Computed values

## ordered Cu2Hf0.5Zr0.5Se3 (space group Pm)
r²SCAN+D3(BJ) results
lattice parameter a: 6.964 Å
unit cell dimension b: 3.756 Å
lattice parameter c: 9.954 Å
density: 6.476 g cm⁻³
mean nearest-neighbour (NN) spacing: 2.464 Å
lattice angle β of the conventional cell: 100.7 degrees

## ZrTeO5 (space group C2/c), n-type carriers
HSE06+SOC results
300 K Seebeck coefficient when doped to 1e+18 carriers per cubic centimeter: -424 uV/K
300 K Seebeck coefficient when doped to 1e+19 carriers per cubic centimeter: -231 uV/K
300 K Seebeck coefficient when doped to 1e+20 carriers per cubic centimeter: -79 uV/K

## chalcopyrite-type CuPN2, neutral point defect V_{N}, N-rich
DFT-r2SCAN results
formation energy: 2.40 eV

## Ba2AgCuTe2F2 (space group P-4m2)
DFT-HSE06 results
calculated energy band gap: 2.43 eV

## BaHo2ZnO5 (space group Pnma)
DFT-r2SCAN results
static dielectric constant: 18.6
lab value: static permittivity = 17.2 (ceramic, at 9.8 GHz)

## Nb5Ga2Ge (space group I4/mcm)
DFT-r2SCAN results
minimum Ge–Ge interatomic distance: 2.54 Å
minimum Nb–Nb interatomic distance: 2.54 Å
closest Nb–Ge contact distance: 2.71 Å
closest Nb–Ga contact distance: 2.72 Å

## CuAgGa2 (space group R3m)
DFT-r2SCAN results
cell volume per atom: 15.4 A^3/atom

## Ag2SnTeS2 (space group Imm2), electrons
HSE06+SOC results
peak τ-scaled power factor σS²/τ at 300 K: 5.3 ×10¹⁰ W/(m K² s)
peak τ-scaled power factor σS²/τ at 600 K: 18 ×10¹⁰ W/(m K² s)
peak τ-scaled power factor σS²/τ at 900 K: 32 ×10¹⁰ W/(m K² s)